DFT results

Within r²SCAN + spin-orbit coupling, As2 Br1 La3 O7 (P4₂/mnm) is found to have a spin-orbit-induced spin splitting in the valence band of 0.00 meV, a linear-in-k valence-band spin-splitting parameter of 0.00 eV Å, a spin splitting of the conduction band of 0.00 meV and a SOC-induced spin-splitting parameter α (conduction band) of 0.00 eV Å.
Within r²SCAN + spin-orbit coupling, Cu2MgSiSe4 (Pmn21) is found to have a spin-orbit-induced spin splitting in the valence band of 0.00 meV and a spin splitting of the conduction band of 0.00 meV.